Computed values

r²SCAN+rVV10 gives C13H8Cl2N6O2 (P-1) a unit cell volume (62 atoms) of 678.9 Å³ and a volume per atom of 10.95 Å³.
rigid-ion Morse (force field) predicts that monoclinic Al$_2$O$_7$Si$_2$ (P2$_1$/c) has a unit-cell volume of 223.9 Å³, a number of formula units Z of 2 and a volume per atom of 10.18 Å³.
DFT (PBEsol) predicts that orthorhombic BeMg$_3$SeTe$_3$ (Amm2) has a unit-cell volume (Z = 2) of 457.2 Å³ and a volume per atom of 28.57 Å³.
MACE-MPA-0 (machine-learned potential) predicts that monoclinic Co$_2$Fe$_3$Mn$_6$Ni (Cc) has a volume of the conventional unit cell of 511.5 Å³ and a number of formula units Z of 4.
DFT (PBEsol) predicts that tetragonal In$_5$Sn$_2$Sr (I4/mmm) has a unit-cell volume of 427.4 Å³ and a number of atoms in the cell of 16.
mBEEF gives hexagonal RuSrZn (P$\bar{6}$m2) a volume of the conventional unit cell of 68.17 Å³, a number of atoms in the cell of 3 and a volume per atom of 22.72 Å³.
DFT (r2SCAN) gives NiPdSi2 (Pmc21) a volume of the conventional unit cell of 106.6 Å³ and a number of formula units Z of 2.
DFT (r2SCAN) predicts that tetragonal BaCu$_5$GaP$_2$ (P4/mmm) has a unit cell volume (Z = 1) of 146.2 Å³ and a volume per atom of 16.24 Å³.